Calculated properties

At the r2SCAN meta-GGA level, the interface between Na and InAlAs2 (001) shows an interfacial energy per unit area (γ_int) of -0.93 J m-2.

At the r2SCAN meta-GGA level, the interface between ZrSi and Si (110), with segregated Ag shows an interfacial energy per unit area (γ_int) of 1.40 J m-2.

At the r2SCAN meta-GGA level, the interface between Ti5Si3 and Si (110), with segregated C shows an interfacial energy per unit area (γ_int) of 0.87 J m-2.

At the r2SCAN meta-GGA level, the interface between TaCr2 and GaSb (110) shows an interfacial energy per unit area (γ_int) of 1.06 J m-2.